Calculated properties

compound & space group & system & theory & remark & result & lab value \\
\hline
K2CdGe & Cmcm & at 3 GPa & r²SCAN50 & - & calculated E$_{g}$^dir 2.440 eV & - \\
intermetallic Ti$_{2}$TaFe & I4/mmm, No. 139 & - & DFT-r2SCAN & - & density of electronic states g(E) within roughly 0.2 eV on either side of the Fermi level 0.993 states/eV per atom; spin polarization P close to the Fermi level -6.11 %; largest atomic spin magnetic moment 1.257 μ_B & - \\
Y(SeO$_{3}$)F & P2$_{1}$/m, No. 11 & oxygen vacancy, 2e (0.08, 0.25, 0.48) & r²SCAN with HSE06 band edges & further charges may be stable & transition level ε(+/2+) measured from the VBM 1.34 eV; transition level ε(+/2+) measured down from the CBM 4.16 eV; transition level ε(0/+) measured from the VBM 2.07 eV; transition level ε(0/+) measured down from the CBM 3.43 eV & - \\
intermetallic Ni$_{2}$Au & Fd$\bar{3}$m, No. 227 & - & DFT-r2SCAN & - & formation energy 0.14 eV/atom & - \\
Y2CuGa3 & Pmm2 & - & DFT-r2SCAN & - & bare plasma frequency ω$_{pl}$ 4.78 eV; Fermi-surface rms average of v$_{F}$ 5.82 ×10⁵ m/s; bulk resistivity × electron mean free path 13.2 ×10⁻¹⁶ Ω m²; lowest free-carrier plasma energy 3.94 eV; maximum plasma energy ħω_p 6.05 eV; ρ$_{0λ}$ along the best axis 8.00 ×10⁻¹⁶ Ω m² & - \\
HfZr$_{2}$NiPd$_{3}$As$_{4}$ & Pm, No. 6 & - & DFT-r2SCAN & - & Fermi-level density of states g(E$_{F}$) in the presence of SOC 0.13 per eV per atom & - \\
Na2USnSe4 & P2/m & - & DFT-HSE06 & - & calculated VBM–CBM gap 1.48 eV & - \\
intermetallic BaCaSn$_{3}$ & Cmcm, No. 63 & 119Sn Mössbauer effect & DFT-r2SCAN & - & mean IS (vs. CaSnO$_{3}$ or SnO$_{2}$) 2.21 mm/s & - \\
YRh2P & Cmcm & - & DFT-r2SCAN & - & shear modulus G 67.8 GPa; Young's modulus E 179 GPa; Poisson's coefficient ν 0.32; density ρ 7.96 g/cc; bulk modulus 165 GPa; universal elastic anisotropy index 0.44 & - \\
Cs2Ba3(P2O7)2 & P212121 & on the r2SCAN structure & r²SCAN0 & - & calculated VBM–CBM gap 7.66 eV & - \\
tantalum aluminum carbide (Ta$_{4}$AlC$_{3}$) & P6$_{3}$/mmc, No. 194 & - & r²SCAN0 & without LO-TO splitting & highest Γ-point phonon frequency 732 cm^-1 & highest zone-centre phonon = 685 cm⁻¹ (α, highest Raman-active mode, E1g, Raman spectroscopy) \\
Fr$_{2}$AgCmBr$_{6}$ & Fm$\bar{3}$m, No. 225 & - & r²SCAN+rVV10 & - & net magnetisation 0.00 μB per formula unit & - \\